With DFT-r2SCAN, we obtain for ScGaV$_2$O$_8$ [P$\bar{1}$] an enthalpy of formation of -2.7 eV atom⁻¹.
With r2SCAN+U+rVV10, we obtain for CsMn2SnBr8 [P-3] an enthalpy of formation of -1.2 eV atom⁻¹.